DFT results

## HfW2SiC4 in P3m1
HSE12 results
unit-cell volume (Z = 1): 103.0 Å³